| Compound | Space group | Method | Remark | Result |
|---|---|---|---|---|
| Mg3Ag4Zn4 | I4/mmm | r2SCAN | - | absorption of a small sphere in water (400 to 700 nm) 12 μm²/μm³; absorption of a small sphere in water (700 to 1350 nm) 3.3 μm²/μm³ |
| film of Pt3Ge2(001) on PbS(111) | - | r2SCAN+rVV10 | this method failed a lab check: work of separation | work of separation 0.846 J/m² |
| La2InSn8 | P4/mmm | r2SCAN | - | reflectance (450 nm) 69 %; reflectance (550 nm) 71 %; reflectance (633 nm) 71 %; reflectance (650 nm) 72 % |
| Dy4MgCo | F-43m | r2SCAN | - | bulk modulus 54 GPa |